Simulation summary

1. calcium metagermanate perovskite [No. 62]: HSE06 hybrid DFT net magnetic moment 0.00 μB/formula unit
2. ZnRhTi [No. 164]: r2SCAN meta-GGA net magnetic moment 0.00 μB/formula unit
3. cobalt pyrophosphate [No. 14]: GGA-PBEsol (remark: not the ground state) net magnetic moment 6.00 μB/formula unit
4. Sb2CrO2Se3 [No. 139]: AM05 (remark: other calculations of this phase find no net moment) net magnetic moment 2.80 μB/formula unit
5. Mn2ZrAs2 [No. 139]: HSE06 hybrid DFT (remark: another spin order may be lower) net magnetic moment 7.62 μB/formula unit
6. MnSr3Ge2O9 [No. 164]: r2SCAN meta-GGA net magnetic moment 0.00 μB/formula unit
7. Ir3PdBa2O12 [No. 166]: r2SCAN meta-GGA net magnetic moment 0.02 μB/formula unit
8. Pd3FeMn [No. 141]: r2SCAN meta-GGA net magnetic moment 0.00 μB/formula unit
9. SnNi4Hf [No. 216]: r2SCAN meta-GGA net magnetic moment 0.41 μB/formula unit
10. Ni3C [R-3c]: r2SCAN meta-GGA net magnetic moment 0.00 μB/formula unit
11. doubly ordered perovskite WMnNdNaO6: r2SCAN+U (remark: 4f moments left out) net magnetic moment 0.00 μB/formula unit
12. Zr3ThS8 [No. 164]: r2SCAN+D4 net magnetic moment 0.00 μB/formula unit
13. CaCO6S [No. 5]: HSE06 hybrid DFT net magnetic moment 0.00 μB/formula unit
14. GaCo2Hf [No. 221]: GGA-PBEsol (remark: another spin order may be lower) net magnetic moment 1.12 μB/formula unit
15. Ni4PtFe2 [No. 44]: r2SCAN meta-GGA (remark: another spin order may be lower) net magnetic moment 9.26 μB/formula unit
16. Al2Zn2Ba [No. 139]: r2SCAN meta-GGA net magnetic moment 0.00 μB/formula unit